Simulation summary

When Ta5S8 (space group #12) (+1.6% (100) biaxial strain) is calculated with LDA, the DOS within ~0.4 eV of EF is 0.395 states/eV per atom.
When Ag10PtAu (space group #69) (+3% equibiaxial strain in (100), other strain components zero) is calculated with PBEsol, the DOS within ~0.4 eV of EF is 0.292 states/eV per atom, the E_strain is 24.32 meV per atom and the ⟨σ∥⟩ (tension positive) is 7.272 GPa.
When C4GeSi7 (space group P3m1) is calculated with LAK, the DOS within ~0.4 eV of EF is 0.130 states/eV per atom.
We ran optB86b-vdW on Mo2Ru2CoIrSi6 (space group #42) and found that its DOS within ~0.4 eV of EF is 0.451 states/eV per atom.
When Cu3AsS4 (space group #38) is calculated with HSE06, the DOS within ~0.4 eV of EF is 0.311 states/eV per atom.
When ScZr2NbC4 (space group #74) is calculated with HSE06, the DOS within ~0.4 eV of EF is 0.132 states/eV per atom.
We ran r2SCAN on Cr incorporated on the Ge sublattice in A15 V3Ge (space group #223) (with 25% chromium) and found that its DOS within ~0.4 eV of EF is 1.023 states/eV per atom.
When a neutral Ir vacancy (next to 6 Al and 5 Cu) in Ir2Cu3Al3 (space group P3m1) (32-atom cell) is calculated with optB88-vdW, the DOS within ~0.4 eV of EF is 0.365 states/eV per atom.
When PtPd4InGe (space group #123) is calculated with r2SCAN+rVV10, the DOS within ~0.4 eV of EF is 0.437 states/eV per atom.
When ZrVCo (space group #74) is calculated with WC, the DOS within ~0.4 eV of EF is 1.137 states/eV per atom.
We ran MS2 on Sn4Ge7Si (space group #156) and found that its DOS within ~0.4 eV of EF is 0.152 states/eV per atom.
We ran TASK on a neutral Ta monovacancy (4-fold site) in TaMoS3Te (space group #6) (24-atom supercell) and found that its DOS within ~0.4 eV of EF is 0.204 states/eV per atom.
We ran r2SCAN+SOC on a neutral Hf monovacancy (site 3 of 4) in Hf3TiC2N2 (space group #12) (48-atom supercell) and found that its DOS within ~0.4 eV of EF is 0.226 states/eV per atom.
We ran LDA on VMoGe4 (space group #67) (2:2 superlattice) and found that its DOS within ~0.4 eV of EF is 0.366 states/eV per atom.
When ordered Pt3Si0.75Ge0.25 (space group #8) is calculated with r2SCAN, the DOS within ~0.4 eV of EF is 0.315 states/eV per atom and the mixing energy relative to Pt3Si and Pt3Ge in the C2/m structure is 2.690 meV per atom.
We ran BEEF-vdW on the neutral C interstitial in TiCuAl6 (space group #65) (32-atom supercell) and found that its DOS within ~0.4 eV of EF is 0.416 states/eV per atom.
We ran rev-vdW-DF2 on PdCu2Se4 (space group #74) and found that its DOS within ~0.4 eV of EF is 0.631 states/eV per atom.
When the neutral N interstitial in Mg14AgIn (space group #123) (32-atom supercell) is calculated with HSE12, the DOS within ~0.4 eV of EF is 0.335 states/eV per atom.
When DyCo2BC (space group #107) is calculated with PBEsol, the DOS within ~0.4 eV of EF is 1.219 states/eV per atom, the spin polarisation near the Fermi level is -68.46 % and the max. atomic spin moment ms is 4.738 μB.
We ran rMS-RPBEl on Mn2Mo2Fe (space group #83) (1:1 superlattice) and found that its DOS within ~0.4 eV of EF is 0.883 states/eV per atom, its spin polarisation near the Fermi level is 27.22 % and its max. atomic spin moment ms is 2.787 μB.
We ran LDA on a neutral Mg monovacancy (next to 8 Mg) in D03 Mg3Y (space group #225) (32-atom supercell) and found that its DOS within ~0.4 eV of EF is 0.549 states/eV per atom.
When S incorporated on the Sb sublattice (next to 4 Ga and 2 Sb) in ordered In0.4Ga0.6Sb (space group #22) (substitution level 1/15) is calculated with r2SCAN, the DOS within ~0.4 eV of EF is 0.380 states/eV per atom.
We ran GAM on the neutral C interstitial in Ag12Zn3Ga (space group #123) (32-atom supercell) (remark: doubtful) and found that its DOS within ~0.4 eV of EF is 0.256 states/eV per atom.
When Hf2Ge (space group #140) is calculated with rMS-RPBEl (remark: doubtful), the DOS within ~0.4 eV of EF is 0.427 states/eV per atom.
When a neutral Co monovacancy (site 2 of 2) in SrCo4O8 (space group #166) (26-atom supercell) is calculated with PBEsol, the DOS within ~0.4 eV of EF is 0.696 states/eV per atom, the spin polarisation near the Fermi level is -56.67 %, the total magnetic moment per cell is 7 μB and the max. atomic spin moment ms is 0.792 μB.
We ran GAM on Fe14AlPb (space group #65) (cell parameters taken from Fe14AlGe) and found that its DOS within ~0.4 eV of EF is 0.692 states/eV per atom, its spin polarisation near the Fermi level is -45.90 % and its max. atomic spin moment ms is 2.598 μB.
We ran BEEF-vdW on Ga incorporated on the Ge sublattice (next to 4 Ir and 5 Ni) in IrNi3Ge2 (space group #26) (substitution level 1/8) and found that its DOS within ~0.4 eV of EF is 0.479 states/eV per atom.
When SrGa6 (space group #123) is calculated with LDA, the DOS within ~0.4 eV of EF is 0.302 states/eV per atom.
We ran r2SCAN+SOC on HfPd6Ag (space group #123) and found that its DOS within ~0.4 eV of EF is 0.739 states/eV per atom.
We ran r2SCAN on Si6C (space group #160) and found that its DOS within ~0.4 eV of EF is 0.066 states/eV per atom.
When MgZr3N (space group #47) is calculated with rev-vdW-DF2, the DOS within ~0.4 eV of EF is 0.638 states/eV per atom.
When neutral Nb on the W site (site 3 of 3) in NbW3S3Se5 (space group #156) (36-atom supercell) is calculated with r2SCAN, the DOS within ~0.4 eV of EF is 0.336 states/eV per atom.